First-principles data

When ordered Mg<sub>0.5</sub>Cd<sub>0.5</sub>Se in Pmc2<sub>1</sub>, No. 26 is calculated with r2SCAN+rVV10, the rms displacement along one axis at 0 K (Mg) is 0.062 Å, the rms displacement along one axis at 0 K (Cd) is 0.048 Å and the rms displacement along one axis at 0 K (Se) is 0.047 Å.
We ran r2SCAN+rVV10 on Tl2O in R-3m and found that its rms displacement along one axis at 0 K (Tl) is 0.039 Å and its rms displacement along one axis at 0 K (O) is 0.074 Å.
We ran r2SCAN+U on Fe<sub>3</sub>BO<sub>6</sub> in Pnma, No. 62 and found that its rms displacement along one axis at 0 K (Fe) is 0.038 Å, its rms displacement along one axis at 0 K (B) is 0.050 Å and its rms displacement along one axis at 0 K (O) is 0.052 Å.
When RbKCd2P2 in P-3m1 is calculated with r2SCAN+rVV10, the rms displacement along one axis at 0 K (Rb) is 0.053 Å, the rms displacement along one axis at 0 K (K) is 0.064 Å, the rms displacement along one axis at 0 K (Cd) is 0.043 Å and the rms displacement along one axis at 0 K (P) is 0.061 Å.
We ran r2SCAN+rVV10 on Cs<sub>2</sub>Sn<sub>2</sub>O<sub>3</sub> in Pnma, No. 62 and found that its rms displacement along one axis at 0 K (Cs) is 0.048 Å, its rms displacement along one axis at 0 K (Sn) is 0.041 Å and its rms displacement along one axis at 0 K (O) is 0.067 Å.
We ran r2SCAN on KOH·H2O in P21/c and found that its rms displacement along one axis at 0 K (K) is 0.065 Å, its rms displacement along one axis at 0 K (O) is 0.079 Å and its rms displacement along one axis at 0 K (H) is 0.132 Å.
We ran r2SCAN+rVV10 on Tl<sub>2</sub>PbHfS<sub>4</sub> in C2/c, No. 15 and found that its rms displacement along one axis at 0 K (Tl) is 0.045 Å, its rms displacement along one axis at 0 K (Pb) is 0.040 Å, its rms displacement along one axis at 0 K (Hf) is 0.035 Å and its rms displacement along one axis at 0 K (S) is 0.054 Å.
When Ge<sub>2</sub>SiSe<sub>4</sub> in P2<sub>1</sub>/c, No. 14 is calculated with r2SCAN+rVV10, the rms displacement along one axis at 0 K (Ge) is 0.052 Å, the rms displacement along one axis at 0 K (Si) is 0.050 Å and the rms displacement along one axis at 0 K (Se) is 0.048 Å.
We ran r2SCAN on MgTiIrAl in F-43m and found that its rms displacement along one axis at 0 K (Mg) is 0.053 Å, its rms displacement along one axis at 0 K (Ti) is 0.039 Å, its rms displacement along one axis at 0 K (Ir) is 0.029 Å and its rms displacement along one axis at 0 K (Al) is 0.049 Å.
When BaAg<sub>4</sub>Te<sub>3</sub> in P4/mmm, No. 123 is calculated with r2SCAN+rVV10, the rms displacement along one axis at 0 K (Ag) is 0.057 Å, the rms displacement along one axis at 0 K (Ba) is 0.048 Å and the rms displacement along one axis at 0 K (Te) is 0.047 Å.
We ran r2SCAN on Mn<sub>3</sub>Co<sub>4</sub>Ga in I4/mmm, No. 139 and found that its rms displacement along one axis at 0 K (Mn) is 0.037 Å, its rms displacement along one axis at 0 K (Co) is 0.038 Å and its rms displacement along one axis at 0 K (Ga) is 0.037 Å.
We ran r2SCAN+rVV10 on CsPSeS<sub>2</sub> in Immm, No. 71 and found that its rms displacement along one axis at 0 K (Cs) is 0.051 Å, its rms displacement along one axis at 0 K (P) is 0.054 Å, its rms displacement along one axis at 0 K (Se) is 0.051 Å and its rms displacement along one axis at 0 K (S) is 0.066 Å.
We ran r2SCAN on CaAg2MgF6 in P21/c and found that its rms displacement along one axis at 0 K (Ag) is 0.049 Å, its rms displacement along one axis at 0 K (Ca) is 0.048 Å, its rms displacement along one axis at 0 K (Mg) is 0.051 Å and its rms displacement along one axis at 0 K (F) is 0.070 Å.
We ran r2SCAN on LaCuOSe in P4/nmm, No. 129 and found that its rms displacement along one axis at 0 K (La) is 0.033 Å, its rms displacement along one axis at 0 K (Cu) is 0.060 Å, its rms displacement along one axis at 0 K (O) is 0.057 Å and its rms displacement along one axis at 0 K (Se) is 0.044 Å.
When MnAs2O6 in P-31m is calculated with r2SCAN+U, the rms displacement along one axis at 0 K (Mn) is 0.045 Å, the rms displacement along one axis at 0 K (As) is 0.032 Å and the rms displacement along one axis at 0 K (O) is 0.051 Å.
We ran r2SCAN on tetragonal LiLuF<sub>4</sub> and found that its rms displacement along one axis at 0 K (Li) is 0.082 Å, its rms displacement along one axis at 0 K (Lu) is 0.031 Å and its rms displacement along one axis at 0 K (F) is 0.061 Å.
We ran r2SCAN+rVV10 on Ag3TaSe4 in P-43m and found that its rms displacement along one axis at 0 K (Ag) is 0.053 Å, its rms displacement along one axis at 0 K (Ta) is 0.034 Å and its rms displacement along one axis at 0 K (Se) is 0.047 Å.
When K<sub>2</sub>Se<sub>2</sub> in P-62m, No. 189 is calculated with r2SCAN+rVV10, the rms displacement along one axis at 0 K (K) is 0.065 Å and the rms displacement along one axis at 0 K (Se) is 0.054 Å.
We ran r2SCAN+rVV10 on ordered CsBr<sub>0.8</sub>Cl<sub>0.2</sub> in Immm, No. 71 and found that its rms displacement along one axis at 0 K (Cs) is 0.053 Å, its rms displacement along one axis at 0 K (Br) is 0.060 Å and its rms displacement along one axis at 0 K (Cl) is 0.074 Å.
We ran r2SCAN on AgAuIn<sub>2</sub>O<sub>4</sub> in P-6m2, No. 187 and found that its rms displacement along one axis at 0 K (Ag) is 0.046 Å, its rms displacement along one axis at 0 K (Au) is 0.035 Å, its rms displacement along one axis at 0 K (In) is 0.034 Å and its rms displacement along one axis at 0 K (O) is 0.053 Å.
We ran r2SCAN on cubic BP and found that its rms displacement along one axis at 0 K (B) is 0.051 Å and its rms displacement along one axis at 0 K (P) is 0.039 Å.
We ran r2SCAN on Al<sub>4</sub>TiO<sub>8</sub> in C2/m, No. 12 and found that its rms displacement along one axis at 0 K (Al) is 0.042 Å, its rms displacement along one axis at 0 K (Ti) is 0.040 Å and its rms displacement along one axis at 0 K (O) is 0.051 Å.
When PbFCl-type NdSF is calculated with r2SCAN, the rms displacement along one axis at 0 K (Nd) is 0.033 Å, the rms displacement along one axis at 0 K (S) is 0.049 Å and the rms displacement along one axis at 0 K (F) is 0.060 Å.
When C<sub>6</sub>H<sub>12</sub>Li<sub>2</sub>O<sub>12</sub>S<sub>2</sub> in P-1, No. 2 is calculated with r2SCAN+rVV10, the rms displacement along one axis at 0 K (Li) is 0.092 Å, the rms displacement along one axis at 0 K (H) is 0.141 Å, the rms displacement along one axis at 0 K (C) is 0.058 Å, the rms displacement along one axis at 0 K (O) is 0.070 Å and the rms displacement along one axis at 0 K (S) is 0.046 Å.
We ran r2SCAN on BiMg<sub>2</sub>O<sub>4</sub> in Fd-3m, No. 227 and found that its rms displacement along one axis at 0 K (Bi) is 0.030 Å, its rms displacement along one axis at 0 K (Mg) is 0.050 Å and its rms displacement along one axis at 0 K (O) is 0.057 Å.
When Zn<sub>2</sub>SiF<sub>8</sub> in C2/m, No. 12 is calculated with r2SCAN, the rms displacement along one axis at 0 K (Zn) is 0.044 Å, the rms displacement along one axis at 0 K (Si) is 0.042 Å and the rms displacement along one axis at 0 K (F) is 0.060 Å.
We ran r2SCAN+rVV10 on RbInTe2 in I4/mcm and found that its rms displacement along one axis at 0 K (Rb) is 0.055 Å, its rms displacement along one axis at 0 K (In) is 0.044 Å and its rms displacement along one axis at 0 K (Te) is 0.044 Å.
We ran r2SCAN on La<sub>3</sub>SbO<sub>4</sub>Cl<sub>4</sub> in Pmm2, No. 25 and found that its rms displacement along one axis at 0 K (La) is 0.034 Å, its rms displacement along one axis at 0 K (Sb) is 0.037 Å, its rms displacement along one axis at 0 K (O) is 0.057 Å and its rms displacement along one axis at 0 K (Cl) is 0.057 Å.
When Zn2SiO4 in Pbca is calculated with r2SCAN, the rms displacement along one axis at 0 K (Zn) is 0.043 Å, the rms displacement along one axis at 0 K (Si) is 0.041 Å and the rms displacement along one axis at 0 K (O) is 0.056 Å.
We ran r2SCAN on mullite-type Bi<sub>2</sub>Al<sub>4</sub>O<sub>9</sub> and found that its rms displacement along one axis at 0 K (Bi) is 0.030 Å, its rms displacement along one axis at 0 K (Al) is 0.042 Å and its rms displacement along one axis at 0 K (O) is 0.054 Å.
When BaSb in P-62m is calculated with r2SCAN+rVV10, the rms displacement along one axis at 0 K (Ba) is 0.042 Å and the rms displacement along one axis at 0 K (Sb) is 0.043 Å.
We ran r2SCAN+U on γ-CoV<sub>2</sub>O<sub>6</sub> and found that its rms displacement along one axis at 0 K (Co) is 0.041 Å, its rms displacement along one axis at 0 K (V) is 0.038 Å and its rms displacement along one axis at 0 K (O) is 0.058 Å.